{"formula": "orthorhombic SO2ClF", "sg": "Pca2_1", "xc": "r2SCAN + SOC", "VB spin splitting [meV]": 0.00, "spin-orbit-induced spin splitting in the conduction band [meV]": 0.00}
{"formula": "triclinic C16H13N3", "sg": "P-1", "xc": "r2SCAN + SOC", "VB spin splitting [meV]": 0.00, "linear spin-splitting coefficient for holes [eV Å]": 0.00, "spin-orbit-induced spin splitting in the conduction band [meV]": 0.00, "CB spin-splitting coefficient α [eV Å]": 0.00}
{"formula": "SrAl2Si2O8", "sg": "P21/c", "xc": "r2SCAN + SOC", "VB spin splitting [meV]": 0.00, "linear spin-splitting coefficient for holes [eV Å]": 0.00, "spin-orbit-induced spin splitting in the conduction band [meV]": 0.00, "CB spin-splitting coefficient α [eV Å]": 0.00}
{"formula": "trigonal FrK2Sc(PO4)2", "sg": "P-3m1", "xc": "r2SCAN + SOC", "VB spin splitting [meV]": 0.00, "linear spin-splitting coefficient for holes [eV Å]": 0.00, "spin-orbit-induced spin splitting in the conduction band [meV]": 0.00, "CB spin-splitting coefficient α [eV Å]": 0.00}
{"formula": "tetragonal Fr2YbBr4", "sg": "I4/mmm", "xc": "r2SCAN + SOC", "VB spin splitting [meV]": 0.00, "linear spin-splitting coefficient for holes [eV Å]": 0.00, "spin-orbit-induced spin splitting in the conduction band [meV]": 0.00, "CB spin-splitting coefficient α [eV Å]": 0.00}
{"formula": "MgAtBr", "sg": "C2/m", "xc": "r2SCAN + SOC", "VB spin splitting [meV]": 0.00, "linear spin-splitting coefficient for holes [eV Å]": 0.00, "spin-orbit-induced spin splitting in the conduction band [meV]": 0.00, "CB spin-splitting coefficient α [eV Å]": 0.00}
{"formula": "C49H26", "sg": "P1", "xc": "r2SCAN + SOC", "VB spin splitting [meV]": 0.00, "spin-orbit-induced spin splitting in the conduction band [meV]": 0.00}
{"formula": "triclinic Zr7O11N2", "sg": "P1", "xc": "r2SCAN + SOC", "VB spin splitting [meV]": 0.00, "spin-orbit-induced spin splitting in the conduction band [meV]": 0.00}
{"formula": "tetragonal Cs3Na2I3Br2", "sg": "I4/mmm", "xc": "r2SCAN + SOC", "VB spin splitting [meV]": 0.00, "linear spin-splitting coefficient for holes [eV Å]": 0.00, "spin-orbit-induced spin splitting in the conduction band [meV]": 0.00, "CB spin-splitting coefficient α [eV Å]": 0.00}
{"formula": "BiAl(BO3)2", "sg": "C2", "xc": "r2SCAN + SOC", "VB spin splitting [meV]": 19, "linear spin-splitting coefficient for holes [eV Å]": 0.28, "spin-orbit-induced spin splitting in the conduction band [meV]": 110, "CB spin-splitting coefficient α [eV Å]": 0.57}
{"formula": "hexagonal Cs2ZrGe3O9", "sg": "P6_3/m", "xc": "r2SCAN + SOC", "VB spin splitting [meV]": 0.00, "linear spin-splitting coefficient for holes [eV Å]": 0.00, "spin-orbit-induced spin splitting in the conduction band [meV]": 0.00, "CB spin-splitting coefficient α [eV Å]": 0.00}
{"formula": "BiCd2InO6", "sg": "R3", "xc": "r2SCAN + SOC", "VB spin splitting [meV]": 6, "spin-orbit-induced spin splitting in the conduction band [meV]": 0.00}
{"formula": "rhombohedral Cs4La3YO8", "sg": "R-3m", "xc": "r2SCAN + SOC", "VB spin splitting [meV]": 0.00, "linear spin-splitting coefficient for holes [eV Å]": 0.00, "spin-orbit-induced spin splitting in the conduction band [meV]": 0.00, "CB spin-splitting coefficient α [eV Å]": 0.00}
{"formula": "monoclinic Rb2Na2CeS4", "sg": "C2/m", "xc": "r2SCAN + SOC", "VB spin splitting [meV]": 0.00, "linear spin-splitting coefficient for holes [eV Å]": 0.00, "spin-orbit-induced spin splitting in the conduction band [meV]": 0.00, "CB spin-splitting coefficient α [eV Å]": 0.00}
{"formula": "SrInI3", "sg": "Cmcm", "xc": "r2SCAN + SOC", "VB spin splitting [meV]": 0.00, "linear spin-splitting coefficient for holes [eV Å]": 0.00, "spin-orbit-induced spin splitting in the conduction band [meV]": 0.00, "CB spin-splitting coefficient α [eV Å]": 0.00}
{"formula": "Cs3RbH4", "sg": "I4/mmm", "xc": "r2SCAN + SOC", "VB spin splitting [meV]": 0.00, "linear spin-splitting coefficient for holes [eV Å]": 0.00, "spin-orbit-induced spin splitting in the conduction band [meV]": 0.00, "CB spin-splitting coefficient α [eV Å]": 0.00}
{"formula": "orthorhombic BaSrMgSbP", "sg": "Cmc2_1", "xc": "r2SCAN + SOC", "VB spin splitting [meV]": 9, "linear spin-splitting coefficient for holes [eV Å]": 0.46, "spin-orbit-induced spin splitting in the conduction band [meV]": 0.00, "CB spin-splitting coefficient α [eV Å]": 0.10}
{"formula": "orthorhombic Sc2SeSBr2", "sg": "Pmm2", "xc": "r2SCAN + SOC", "VB spin splitting [meV]": 0.00, "linear spin-splitting coefficient for holes [eV Å]": 0.09, "spin-orbit-induced spin splitting in the conduction band [meV]": 0.00, "CB spin-splitting coefficient α [eV Å]": 0.05}
{"formula": "trigonal Nb3PoBr7", "sg": "P3m1", "xc": "r2SCAN + SOC", "VB spin splitting [meV]": 49, "linear spin-splitting coefficient for holes [eV Å]": 0.22, "spin-orbit-induced spin splitting in the conduction band [meV]": 6, "CB spin-splitting coefficient α [eV Å]": 0.09}
{"formula": "rhombohedral NaTiGe(PO4)3", "sg": "R-3", "xc": "r2SCAN + SOC", "VB spin splitting [meV]": 0.00, "linear spin-splitting coefficient for holes [eV Å]": 0.00, "spin-orbit-induced spin splitting in the conduction band [meV]": 0.00, "CB spin-splitting coefficient α [eV Å]": 0.00}
{"formula": "monoclinic Ca4PSe2Br", "sg": "P2/m", "xc": "r2SCAN + SOC", "VB spin splitting [meV]": 0.00, "linear spin-splitting coefficient for holes [eV Å]": 0.00, "spin-orbit-induced spin splitting in the conduction band [meV]": 0.00, "CB spin-splitting coefficient α [eV Å]": 0.00}
{"formula": "monoclinic MgNb2Co3Bi3", "sg": "Cc", "xc": "r2SCAN + SOC", "VB spin splitting [meV]": 11, "spin-orbit-induced spin splitting in the conduction band [meV]": 10}
{"formula": "Cs2Hg2I4Br2·H2O", "sg": "Pc", "xc": "r2SCAN + SOC", "VB spin splitting [meV]": 22, "linear spin-splitting coefficient for holes [eV Å]": 0.29, "spin-orbit-induced spin splitting in the conduction band [meV]": 0.00, "CB spin-splitting coefficient α [eV Å]": 0.08}
{"formula": "LaAl(PO4)2", "sg": "P-3", "xc": "r2SCAN + SOC", "VB spin splitting [meV]": 0.00, "linear spin-splitting coefficient for holes [eV Å]": 0.00, "spin-orbit-induced spin splitting in the conduction band [meV]": 0.00, "CB spin-splitting coefficient α [eV Å]": 0.00}
{"formula": "orthorhombic NaLiPdO2", "sg": "Imm2", "xc": "r2SCAN + SOC", "VB spin splitting [meV]": 0.00, "spin-orbit-induced spin splitting in the conduction band [meV]": 28}
{"formula": "monoclinic YAg3Sc2S6", "sg": "C2/m", "xc": "r2SCAN + SOC", "VB spin splitting [meV]": 0.00, "linear spin-splitting coefficient for holes [eV Å]": 0.00, "spin-orbit-induced spin splitting in the conduction band [meV]": 0.00, "CB spin-splitting coefficient α [eV Å]": 0.00}
{"formula": "hexagonal RbZnSb", "sg": "P-6m2", "xc": "r2SCAN + SOC", "VB spin splitting [meV]": 0.00, "spin-orbit-induced spin splitting in the conduction band [meV]": 0.00}
{"formula": "KVO(SO4)2", "sg": "P212121", "xc": "r2SCAN + SOC", "VB spin splitting [meV]": 0.00, "spin-orbit-induced spin splitting in the conduction band [meV]": 0.00}
{"formula": "triclinic Zr2ON2", "sg": "P1", "xc": "r2SCAN + SOC", "VB spin splitting [meV]": 7, "spin-orbit-induced spin splitting in the conduction band [meV]": 0.00}
{"formula": "orthorhombic GaSF", "sg": "Pmn2_1", "xc": "r2SCAN + SOC", "VB spin splitting [meV]": 1, "spin-orbit-induced spin splitting in the conduction band [meV]": 0.00}
{"formula": "C6H14O9", "sg": "C2/c", "xc": "r2SCAN + SOC", "VB spin splitting [meV]": 0.00, "linear spin-splitting coefficient for holes [eV Å]": 0.00, "spin-orbit-induced spin splitting in the conduction band [meV]": 0.00, "CB spin-splitting coefficient α [eV Å]": 0.00}
{"formula": "triclinic C26H20N6", "sg": "P-1", "xc": "r2SCAN + SOC", "VB spin splitting [meV]": 0.00, "linear spin-splitting coefficient for holes [eV Å]": 0.00, "spin-orbit-induced spin splitting in the conduction band [meV]": 0.00, "CB spin-splitting coefficient α [eV Å]": 0.00}